Calculated properties

crystal  symmetry  case  theory  result
PdAg2Zn  #123  -  r2SCAN  colour CIELAB (L*) 84; colour CIELAB (a*) 1; colour CIELAB (b*) 9; colour CIELAB (C*) 9
CoSbS3  Pnma  Co on Sb's site, in the growth that favours it most  r2SCAN with HSE06 band edges  formation energy with Fermi level at valence band top (charge 0) 1.15 eV; formation energy with Fermi level at valence band top (charge -1) 1.66 eV; formation energy with Fermi level at valence band top (charge -2) 2.38 eV
LaMg2Ni9  R-3m  (10-11) surface  r2SCAN  work function 3.2 eV
YMg5Au6  #10  -  r2SCAN  permittivity at 633 nm (ε1) -23; permittivity at 633 nm (ε2) 13